* GdSi on top of Si (110), with segregated Au: r²SCAN with HSE06 band edges (remark: this method failed its lab check; 4f levels left out) electron injection barrier 0.50 eV, hole injection barrier 0.62 eV
* N in place of Si at the interface of NiSi(010) on Si(001), 1.69×10¹⁴ per cm²: r2SCAN (remark: another sort of site lies lower; a nearly equal site gives another shift; a lone dopant may differ; an idealized interface; this method failed its lab check) n-type SBH 0.62 eV, ΦBp 0.16 eV
* Pm-3m FeNi3(100) on P42/nmc ZrO2(001): r²SCAN+rVV10 with HSE06 band edges (remark: this method failed a lab check: a barrier's change between two metals on one substrate) electron injection barrier 1.25 eV, hole injection barrier 4.44 eV
* cubic Nb₃Sn (110) contact on brownmillerite-type Ca₂Al₂O₅ (010): r²SCAN+rVV10 with HSE06 band edges (remark: this method failed a lab check: a barrier's change between two metals on one substrate) electron injection barrier 1.38 eV, hole injection barrier 3.91 eV
* TaSi₂ on top of Si (111), with segregated S: r²SCAN with HSE06 band edges (remark: this method failed its lab check) electron injection barrier 0.35 eV, hole injection barrier 0.77 eV
* Pb on GaAs(001): r²SCAN with HSE06 band edges (remark: this method failed a lab check: a barrier's change between two contacts on one III–V crystal; this method failed a lab check: a barrier's change between two nitrides or other such compounds on Si or Ge) electron injection barrier 1.01 eV, hole injection barrier 0.211 eV; vs measured: Pb on GaAs: Schottky barrier for electrons = 0.91 eV (300 K, n-type; average where reported values spread), Schottky barrier for holes = 0.52 eV (single crystal, (100) face, p-type, I-V)
* V3Pt on AlGaAs2(110): r²SCAN with HSE06 band edges (remark: this method failed its lab check) electron injection barrier 0.75 eV, hole injection barrier 0.99 eV
* monolayer Sb₂Te₃ contacted by ZrSiS: r²SCAN+rVV10 with HSE06 band edges (remark: this method failed a lab check: a barrier's change between two contacts, against spectra) electron injection barrier 0.189 eV, hole injection barrier 0.545 eV
* Fm-3m TiN(100) on Pm-3m K3OI(110): r²SCAN+rVV10 with HSE06 band edges (remark: this method failed a lab check: a barrier's change between two metals on one substrate) electron injection barrier 1.70 eV, hole injection barrier 0.65 eV
* monolayer arsenene contacted by Td-WTe₂: r²SCAN+rVV10 with HSE06 band edges (remark: this method failed a lab check: a barrier's change between two contacts, against spectra) electron injection barrier 1.18 eV, hole injection barrier 0.929 eV
* fcc Pd (100) contact on zircon-type HfSiO₄ (110): r²SCAN+rVV10 with HSE06 band edges (remark: this method failed a lab check: a barrier's change between two metals on one substrate) electron injection barrier 3.01 eV, hole injection barrier 4.28 eV
* YSi on top of Si (110), with segregated As: r²SCAN with HSE06 band edges (remark: this method failed its lab check) electron injection barrier 0.45 eV, hole injection barrier 0.67 eV